First-principles data

Q: What does LDA give for monoclinic Au2Al2SSe3 [C2, monoclinic]?
A: The unit cell volume (16 atoms) is 350.1 Å³.

Task: estimate the r²SCAN result for hexagonal IrZn2Ge [P63/mmc, hexagonal].
Answer: cell volume V 123.3 Å³, number of formula units Z 2 and volume per atom 15.41 Å³

Task: estimate the r²SCAN result for YRh8P2 [C2/m].
Answer: volume of the unit cell 324.7 Å³ and number of formula units Z 2

Q: What does optB88-vdW give for Ba2MoAgO6 [C2/m]?
A: The cell volume (20 atoms) is 294.5 Å³.

Q: What does r²SCAN give for tetragonal Ra4BiAsO [P4/nmm, tetragonal]?
A: The cell volume V is 546.1 Å³ and the number of formula units Z is 2.

Q: What does r²SCAN give for tetragonal Ba3SrSn2RuO10 [P4/nmm, tetragonal]?
A: The unit-cell volume is 488.9 Å³, the number of atoms in the cell is 34 and the volume per atom is 14.38 Å³.

Task: estimate the rigid-ion Morse (force field) result for Ni2SiO4 [Fd-3m].
Answer: unit cell volume 530.1 Å³ and number of formula units Z 8

Task: estimate the r²SCAN result for Ta5Mo [P-3m1].
Answer: conventional cell volume (6 atoms) 105.5 Å³

Task: estimate the PBEsol result for monoclinic InAlGa2As3Sb [Cm, monoclinic].
Answer: unit cell volume 407.3 Å³ and number of formula units Z 2

Q: What does PBEsol give for tetragonal Y2GaSb4 [P-4m2, tetragonal]?
A: The volume of the conventional unit cell (7 atoms) is 182.7 Å³ and the volume per atom is 26.10 Å³.

Task: estimate the rigid-ion Morse (force field) result for cubic BaTiO3 [Pm-3m].
Answer: unit cell volume 64.12 Å³ and number of atoms in the cell 5

Task: estimate the LDA result for rhombohedral V4Si3Ge [R3, rhombohedral].
Answer: volume of the unit cell (hexagonal axes) 310.5 Å³ and number of formula units Z 3

Q: What does PBE give for trigonal Cu2MgO2 [P-3m1, trigonal]?
A: The volume of the conventional unit cell (Z = 1) is 52.05 Å³.

Task: estimate the PBE+D3(BJ) result for ZnO [P63/mmc] (remark: doubtful).
Answer: volume of the unit cell 55.91 Å³, number of atoms in the cell 4 and volume per atom 13.98 Å³

Q: What does HSE06+D3 give for orthorhombic C5H7Cl2N5 [Pnma, orthorhombic]?
A: The unit cell volume (76 atoms) is 821.0 Å³.

Task: estimate the SevenNet-l3i5 (machine-learned potential) result for orthorhombic MnCoP [Pnma, orthorhombic].
Answer: unit cell volume (12 atoms) 135.3 Å³

Task: estimate the r²SCAN result for trigonal Li3RhIn2 [P-3m1, trigonal].
Answer: unit cell volume 99.66 Å³ and number of formula units Z 1

Q: What does PBE+D3(BJ) give for monoclinic GeO2 [C2/c, monoclinic]?
A: The unit-cell volume is 637.8 Å³ and the number of atoms in the cell is 48.

Task: estimate the PBEsol result for orthorhombic V9TiRe2 [Cmmm, orthorhombic].
Answer: unit cell volume 320.3 Å³, number of formula units Z 2 and volume per atom 13.35 Å³

Task: estimate the PBE result for rhombohedral Ga2S3 [R-3c, rhombohedral].
Answer: conventional cell volume (hexagonal axes, 30 atoms) 565.3 Å³

Q: What does r²SCAN give for triclinic Pt10GaSn [P-1, triclinic]?
A: The conventional cell volume is 186.5 Å³, the number of atoms in the cell is 12 and the volume per atom is 15.54 Å³.

Task: estimate the r²SCAN result for orthorhombic Mg6Pd5Pt [Cmmm, orthorhombic].
Answer: conventional cell volume 375.4 Å³ and number of formula units Z 2

Q: What does PBEsol give for RuAl3 [P-6m2]?
A: The cell volume V is 60.33 Å³, the number of formula units Z is 1 and the volume per atom is 15.08 Å³.

Q: What does r²SCAN give for rhombohedral Sr4PaNp3N8 [R-3m, rhombohedral]?
A: The conventional cell volume (hexagonal axes, Z = 3) is 804.0 Å³.